Simulation summary

| crystal | space group | system | method | remark | result |
|---|---|---|---|---|---|
| PdSe2I6 | P-1, no. 2 | - | r2SCAN+rVV10 | - | atomisation energy per atom 2.14 eV/atom; density ρ 5.25 g cm⁻³; formation energy per atom including spin-orbit coupling -0.078 eV/atom |
| BeHg2STe2 | P6_3mc, no. 186 | - | WC | doubtful: it includes the strain energy of another functional's geometry | ΔE_f -0.23 eV/atom |
| Mn2Al3Si | Fd-3m | - | r²SCAN | - | magnetic moment per atom 0.00 μ_B/atom |
| HfMnAl2 | Cmcm, no. 63 | - | r²SCAN | - | C11 225 GPa; C12 41.1 GPa; C13 103 GPa; C22 231 GPa; C23 70.9 GPa; C33 171 GPa |
| Hf4C3O | Cmmm | Si substituting for C (site 1 of 2), 1 in 12 | GGA-PBEsol | - | DOS near E_F (about ±0.4 eV) 0.238 states/eV per atom |
| EuRuGe | P4/nmm | - | r²SCAN | - | imaginary dielectric function ε_2 (interband only) at 3 eV 11; imaginary dielectric function ε_2 (interband only) at 5 eV 8.1 |
| Cs3Y2ThS6 | C2/m | - | r2SCAN+rVV10 | - | real permittivity ε′ at 633 nm 3.6; imaginary permittivity ε″ at 633 nm 0.50 |
| SnGeSi4 | Imm2, no. 44 | - | GGA-PBEsol | - | transverse sound velocity v_t of the polycrystalline aggregate 3.663 km/s; Debye temperature from elastic wave velocities 427.6 K |
| Y4Mo4O11 | Pbam | - | r2SCAN+U | - | Bader volume averaged over Y sites 12.7 Å³; Bader volume averaged over Mo sites 12.7 Å³; Bader volume averaged over O sites 13.5 Å³ |
| MoRh2Cu | Pmmn | - | r²SCAN | - | imaginary dielectric function ε_2 (interband only) at 0.5 eV 86; imaginary dielectric function ε_2 (interband only) at 0.75 eV 67; imaginary dielectric function ε_2 (interband only) at 1 eV 49; imaginary dielectric function ε_2 (interband only) at 1.25 eV 44; imaginary dielectric function ε_2 (interband only) at 1.5 eV 37; imaginary dielectric function ε_2 (interband only) at 2 eV 40 |
| SiTeSe | C2/m, no. 12 | - | HSE | - | theoretical band gap with SOC 0.00 eV |
| TiMn3Ga2C2 | P3m1 | - | r²SCAN | - | reflectance at a wavelength of 450 nm 50 %; reflectance at a wavelength of 550 nm 54 %; reflectance at a wavelength of 633 nm 53 %; reflectance at a wavelength of 650 nm 53 % |
| NaTl2CaBr5 | Cmc2_1, no. 36 | - | r2SCAN+rVV10 | - | nearest-neighbour bond length d(Na–Br) 2.73 Å; nearest-neighbour bond length d(Ca–Br) 2.87 Å; nearest-neighbour bond length d(Tl–Br) 3.21 Å |
| BiGaS3 | Ama2, no. 40 | electron transport | r2SCAN with spin–orbit coupling | - | peak thermoelectric power factor per relaxation time at room temperature for a thermopower magnitude of 100 μV/K or more 2.9 ×10¹⁰ W/(m K² s) |
| aluminium selenide | R-3m, no. 166 | - | r²SCAN | - | r2SCAN electron-phonon coupling constant λ at a doping of 0.1 electrons per atom 0.27; α²F-weighted log-average phonon energy from r2SCAN with 0.1 excess electrons per atom 15.3 meV; T_c (anisotropic, r2SCAN, 0.1 e⁻/atom doping) 0.0 K; superconducting critical temperature T_c with 0.1 added electrons per atom in r2SCAN 0.0 K |
| K3NaAg2SbBi | P1, no. 1 | - | r²SCAN | - | hole eff. mass (directional harmonic avg.) 1.068 m₀; energy difference ΔE with respect to the Pm arrangement having 48% dissimilar-atom pairs 0.886 meV/atom |